{"formula": "Ca2MoO4", "sg": "I4/mmm, #139", "xc": "DFT (PBEsol)", "cell volume V [Å³]": 178.2, "number of formula units Z": 2}
{"formula": "WTiSiGe3", "sg": "C2, #5", "xc": "r2SCAN meta-GGA", "volume of the conventional unit cell (12 atoms) [Å³]": 180.6}